Computed values

| Formula | Space group | Case | Functional | Result |
|---|---|---|---|---|
| monoclinic Ti4TaIn | C2/m | - | r²SCAN | mean Bader basin volume V_Bader of Ti 14.2 Å3; mean Bader basin volume V_Bader of Ta 25.6 Å3; mean Bader basin volume V_Bader of In 25.3 Å3 |
| cubic Ga4AsP3 | P-43m | P(As) defect, at the chemical potential limit most favorable to the defect | r2SCAN with HSE06 band edges | ΔHf (EF = E_VBM + Eg/2) -0.01 eV |
| trirutile ZnTa2O6 | - | - | r²SCAN | highest polar longitudinal optical phonon frequency 881 cm⁻¹ |
| tetragonal BaTi2PbO6 | P4/mmm | - | r²SCAN | volumetric mass density 7.122 g/cm³; mean NN distance 2.141 Å; unit-cell edge length a 3.971 Å; lattice constant c 7.930 Å; mean bond length between the Pb site and its 12 nearest neighbours 2.793 Å |
| orthorhombic NbFeP | Pnma | - | r²SCAN | occupation n_4d per Nb atom 4.4; niobium 4d band centre (filled states only, Fermi level at zero) -3.36 eV; occupation n_3d per Fe atom 7.0; iron 3d band centre (filled states only, Fermi level at zero) -2.03 eV; occupation n_3p per P atom 3.6; phosphorus 3p band centre (filled states only, Fermi level at zero) -5.61 eV |
| rhombohedral Li2NaInCl6 | R3 | - | HSE | wavenumber of the lowest-lying optical phonon at the Brillouin zone centre (negative if imaginary) 77.91 cm⁻¹ |
| Ti3GaCN | P-3m1 | - | r²SCAN | ΔEf -1.22 eV per atom |
| Cu3FeS4 | P-43m | - | r²SCAN | EFG asymmetry parameter η at the S site 0.00; S quadrupolar coupling constant CQ (absolute value) 3.05 MHz; highest zero-field quadrupole resonance frequency of the S nuclei 1.53 MHz |